Crystal; Space group; Case; Functional; Remark; Result; expt.
D022 TiAl3; I4/mmm, No. 139; -; DFT-PBE; -; "density of states within about 0.2 eV of the Fermi level 0.440 states/eV per atom; mean Fermi velocity 4.593 10⁵ m/s"; -
SrZn2Sb2; P-3m1, No. 164; at the lattice parameters of CaZn2Sb2; WC; doubtful; density of states within about 0.2 eV of the Fermi level 0.045 states/eV per atom; -
IrPt; P-6m2, No. 187; -; DFT-PBEsol; -; "density of states within about 0.2 eV of the Fermi level 1.673 states/eV per atom; mean Fermi velocity 3.384 10⁵ m/s; Drude plasma energy (mean over directions) 7.177 eV; Drude plasma energy (in the basal plane) 7.192 eV; Drude plasma energy (along c) 7.149 eV; resistivity times mean free path, ρλ (mean over directions) 4.594 10⁻¹⁶ Ω m²"; -
AuBiIn; F-43m, No. 216; -; MS2; -; "density of states within about 0.2 eV of the Fermi level 0.601 states/eV per atom; mean Fermi velocity 8.054 10⁵ m/s"; -
LuPd2Sn; Fm-3m, No. 225; -; DFT (LDA); -; "density of states within about 0.2 eV of the Fermi level 0.433 states/eV per atom; mean Fermi velocity 5.663 10⁵ m/s"; -
hcp Ru; P63/mmc; at 4.5 GPa; SCAN; -; "density of states within about 0.2 eV of the Fermi level 0.711 states/eV per atom; mean Fermi velocity 7.340 10⁵ m/s"; -
(001)-oriented LaNiBN surface; P4/nmm, No. 129; 14.7-Å-thick slab; DFT-PBEsol; -; density of states within about 0.2 eV of the Fermi level 0.520 states/eV per atom; -
(001)-oriented B1 LaP surface; -; 9.1-Å-thick slab; DFT-PBE; doubtful; density of states within about 0.2 eV of the Fermi level 0.051 states/eV per atom; -
YCu; Pm-3m; -; DFT-r2SCAN; -; "density of states within about 0.2 eV of the Fermi level 0.541 states/eV per atom; mean Fermi velocity 6.390 10⁵ m/s; Drude plasma energy (mean over directions) 5.346 eV; resistivity times mean free path, ρλ (mean over directions) 11.33 10⁻¹⁶ Ω m²"; -
SrAl4; I4/mmm, No. 139; -; DFT (LDA); -; density of states within about 0.2 eV of the Fermi level 0.258 states/eV per atom; -
face-centered cubic Hf; -; -; DFT-PBE; -; "density of states within about 0.2 eV of the Fermi level 1.416 states/eV per atom; mean Fermi velocity 4.770 10⁵ m/s; Drude plasma energy (mean over directions) 6.563 eV; resistivity times mean free path, ρλ (mean over directions) 5.960 10⁻¹⁶ Ω m²"; -
Ga2Cu; P-3m1, No. 164; at the lattice parameters of Al2Cu; SCAN; -; "density of states within about 0.2 eV of the Fermi level 0.263 states/eV per atom; mean Fermi velocity 11.02 10⁵ m/s"; -
Au; -; -; DFT-PBEsol; -; "density of states within about 0.2 eV of the Fermi level 0.283 states/eV per atom; mean Fermi velocity 13.39 10⁵ m/s; shear modulus (Hill average) 24.31 GPa; Young's modulus (Hill average) 69.72 GPa; elastic constant C11 194.6 GPa; elastic constant C12 167.4 GPa"; shear modulus = 28.5 GPa (polycrystal, hard drawn), Young's modulus = 80 GPa, C11 = 191 GPa (fcc), C12 = 157 GPa (fcc)
Au3In; Pmmn, No. 59; -; DFT-r2SCAN; -; density of states within about 0.2 eV of the Fermi level 0.289 states/eV per atom; -
2H-TaS2; P6_3/mmc, No. 194; isolated sheet, number of layers: 1; DFT (LDA); -; density of states within about 0.2 eV of the Fermi level 0.731 states/eV per atom; -
CoAs; P6_3/mmc, No. 194; -; DFT-PBEsol; -; "density of states within about 0.2 eV of the Fermi level 0.616 states/eV per atom; mean Fermi velocity 4.775 10⁵ m/s; Drude plasma energy (mean over directions) 5.742 eV; Drude plasma energy (in the basal plane) 6.001 eV; Drude plasma energy (along c) 5.185 eV; resistivity times mean free path, ρλ (mean over directions) 8.157 10⁻¹⁶ Ω m²"; -
L10 NiZn; P4/mmm, No. 123; -; WC; -; "density of states within about 0.2 eV of the Fermi level 0.313 states/eV per atom; mean Fermi velocity 7.242 10⁵ m/s"; -
B2 MgLa; Pm-3m, No. 221; uniaxially strained by +1% along [001]; DFT (LDA); -; "density of states within about 0.2 eV of the Fermi level 0.947 states/eV per atom; mean Fermi velocity 3.969 10⁵ m/s; energy relative to the unstrained cell 0.199 meV/atom; uniaxial stress, positive in tension 0.232 GPa"; -
TaIrRh2; P4/mmm, No. 123; at the lattice parameters of TaIrCo2; DFT-PBEsol; -; "density of states within about 0.2 eV of the Fermi level 0.392 states/eV per atom; mean Fermi velocity 6.471 10⁵ m/s"; -
B2 CoAl; Pm-3m, No. 221; uniaxially strained by +1% along [001]; DFT (LDA); -; density of states within about 0.2 eV of the Fermi level 0.420 states/eV per atom; -
RuIrSi2; P4/mmm, No. 123; -; DFT (LDA); -; "density of states within about 0.2 eV of the Fermi level 0.650 states/eV per atom; mean Fermi velocity 3.486 10⁵ m/s"; -
YAgSn; P6_3mc, No. 186; -; DFT-PBE; -; density of states within about 0.2 eV of the Fermi level 0.167 states/eV per atom; -
CrCTe; Pmn2_1, No. 31; +2% biaxial (010) strain at constant perpendicular cell length; DFT-PBE; -; "density of states within about 0.2 eV of the Fermi level 0.329 states/eV per atom; spin polarisation near the Fermi level 71.40 %; largest spin moment on one atom 2.382 μB; energy relative to the unstrained cell 10.80 meV/atom; mean in-plane stress, positive in tension 5.451 GPa"; -
Pd; -; (001) in-plane biaxial strain of +1%; revPBE+SOC; -; "density of states within about 0.2 eV of the Fermi level 2.048 states/eV per atom; mean Fermi velocity 2.898 10⁵ m/s"; -
MoRu2Al; Fm-3m, No. 225; -; DFT (LDA); -; "density of states within about 0.2 eV of the Fermi level 0.861 states/eV per atom; mean Fermi velocity 2.651 10⁵ m/s"; -
D03 Cu3Al; -; (001) in-plane biaxial strain of +1.6%; DFT-PBE; -; "density of states within about 0.2 eV of the Fermi level 0.262 states/eV per atom; mean Fermi velocity 11.90 10⁵ m/s"; -
PtTe; P6_3/mmc, No. 194; -; DFT-PBE; doubtful; "density of states within about 0.2 eV of the Fermi level 0.596 states/eV per atom; mean Fermi velocity 5.822 10⁵ m/s"; -
AuCu3-type YIn3; -; external pressure of 6 GPa; DFT (LDA); -; density of states within about 0.2 eV of the Fermi level 0.428 states/eV per atom; -
ZrMoN; P3m1, No. 156; -; DFT-PBE; -; "density of states within about 0.2 eV of the Fermi level 0.317 states/eV per atom; mean Fermi velocity 5.632 10⁵ m/s"; -
Pd2CuIn; P3m1, No. 156; -; optB88-vdW; -; "density of states within about 0.2 eV of the Fermi level 0.477 states/eV per atom; mean Fermi velocity 5.627 10⁵ m/s"; -
AlB2-type NbB2; P6/mmm, No. 191; -; DFT-r2SCAN; -; "density of states within about 0.2 eV of the Fermi level 0.337 states/eV per atom; mean Fermi velocity 8.423 10⁵ m/s; Drude plasma energy (mean over directions) 8.658 eV; Drude plasma energy (in the basal plane) 8.568 eV; Drude plasma energy (along c) 8.835 eV; resistivity times mean free path, ρλ (mean over directions) 6.005 10⁻¹⁶ Ω m²"; -
TaW; P4/nmm; -; WC; -; "density of states within about 0.2 eV of the Fermi level 0.596 states/eV per atom; mean Fermi velocity 7.301 10⁵ m/s"; -